Computed values

Crystal	Symmetry	System	Method	Remark	Result
TaMn₂FeC	P4/mmm, no. 123	-	r2SCAN with spin–orbit coupling	-	spin magnetization 0.07 T
zinc telluride	-	interstitial Mo (Moᵢ) diffusion, net charge 0	RPA+ on r2SCAN's orbitals	The search reached its limit of time before it had tried every likely hop, so a lower path is likelier than usual; At the highest saddle the closed shell isn't the lowest electronic state; If the spin changes on the way, to 4 unpaired electrons, the barrier in r2SCAN could be as low as 0.58 eV; If the spin changes on the way, to 4 unpaired electrons, the barrier in HSE06 could be as low as 0.59 eV; If the spin changes on the way, to 2 unpaired electrons, the barrier in r2SCAN in the smaller cell could be as low as 1.16 eV; this method missed its lab check	three-dimensional diffusion barrier 1.99 eV